Q: What does r2SCAN+rVV10 give for PtK2Cl4 (P4/mmm, No. 123) (for T = 300 K)?
A: The phonon frequency below which 50% of the heat is carried for a grain size of 100 nm is 38 cm^-1 and the phonon frequency below which 90% of the heat is carried for a grain size of 100 nm is 120 cm^-1.

Task: estimate the hybrid DFT (HSE06) result for Cs2NaZrBr6 (Fm-3m).
Answer: calculated minimum vertical gap between the valence and conduction bands 1.46 eV

Q: What does HISS give for GaIn3ScN5 (R3m, No. 160) (remark: without LO-TO splitting)?
A: The highest Γ-point phonon frequency is 734 cm^-1.

Q: What does hybrid DFT (HSE06) give for PdNiF2 (R-3m, No. 166)?
A: The calculated bandgap energy is 0.00 eV.